Computed values

| compound | space group | theory | result |
|---|---|---|---|
| HoRh3B | Pm-3m | r2SCAN meta-GGA | volume of the conventional unit cell 71.95 Å³; number of atoms in the cell 5; volume per atom 14.39 Å³ |
| AlCd2O6Sb | P21/c | r2SCAN meta-GGA | volume of the unit cell (Z = 2) 217.4 Å³; volume per atom 10.87 Å³ |
| C4H7N3O3 | P21/c | r²SCAN+rVV10 | cell volume 589.6 Å³; number of atoms in the cell 68 |
| Al7O44ScTe16 | P1 | r²SCANh | cell volume V 990.8 Å³; number of atoms in the cell 68 |
| ordered PtSe1.75Te0.25 | P3m1 | HSE06+D3(BJ) | cell volume 234.3 Å³; number of atoms in the cell 12; volume per atom 19.52 Å³ |
| GeNi4O8Ti | F-43m | r²SCAN+U | unit cell volume (56 atoms) 571.2 Å³ |
| HfO4Ti | F-43m | PET-MAD-S 1.6 (machine-learned potential) | conventional cell volume 645.6 Å³; number of formula units Z 4; volume per atom 26.90 Å³ |
| AlBP2 | P-4m2 | revPBE | cell volume V 65.31 Å³; number of atoms in the cell 4 |
| ordered Hf0.5Zr0.5Se2 | P2/c | rev-vdW-DF2 | cell volume (12 atoms) 299.9 Å³; volume per atom 24.99 Å³ |
| Ca3Cu4O8W | R-3m | HSE06 hybrid DFT | cell volume V (hexagonal axes) 696.5 Å³; number of atoms in the cell 48; volume per atom 14.51 Å³ |
| chalcopyrite cadmium tin arsenide | I-42d | DFT-LDA | cell volume (16 atoms) 434.3 Å³; volume per atom 27.15 Å³ |
| Mn6NaO24P7 | P21/m | r²SCAN+U | conventional cell volume 900.6 Å³; number of atoms in the cell 76 |